Simulation summary

r2SCAN gives rhombohedral Sr$_4$SnO$_6$ (R$\bar{3}$c) a mean Bader charge (Sr) of 1.57 e, a mean Bader charge (Sn) of 2.39 e and a mean Bader charge (O) of -1.45 e.

r2SCAN predicts that trigonal GaAl$_3$N$_3$As (P3m1) has a volume of 13 Å³/atom.

r2SCAN predicts that orthorhombic Ta$_2$NbIr$_3$ (Imma) has an elastic constant (C11) of 311 GPa, an elastic constant (C12) of 257 GPa, an elastic constant (C13) of 220 GPa, an elastic constant (C22) of 449 GPa, an elastic constant (C23) of 226 GPa and an elastic constant (C33) of 379 GPa.

r2SCAN predicts that crystalline Ag$_3$Ir on a-ZrO$_2$, interfacial oxygen 2 nm⁻² (remark: a learned potential made the glass) has a work function of the parted electrode of 5.627 eV and a unrelaxed work of separation of 1.738 J/m².

r2SCAN gives the (201) surface of tetragonal NiPdTe (P4/nmm) (spin polarization neglected) a surface energy of 0.6 J/m2.

HSE06 with spin-orbit coupling gives monoclinic Pb$_2$P$_2$S$_6$ (P2$_1$/c) an excess of the least direct gap over the band gap by HSE06 with spin-orbit coupling of 0.17 eV and a narrowing of HSE06's band gap by spin-orbit coupling of 0.33 eV.

r2SCAN predicts that monoclinic Sc$_2$RhGe$_3$ (Cm) has an interband ε2 (0.5 eV) of 83, an interband ε2 (0.75 eV) of 56, an interband ε2 (1 eV) of 44, an interband ε2 (1.25 eV) of 33, an interband ε2 (1.5 eV) of 28 and an interband ε2 (2 eV) of 23.

r2SCAN gives tetragonal Sr$_2$Pd$_4$Ga$_3$Ge (P$\bar{4}$m2) a plasma frequency of 4.64 eV, a rms Fermi velocity of 6.03 ×10⁵ m/s, a resistivity times mean free path of 14.4 ×10⁻¹⁶ Ω m², a lowest plasma frequency of 3.18 eV, a highest plasma frequency of 5.22 eV and a resistivity times mean free path along best axis of 11.5 ×10⁻¹⁶ Ω m².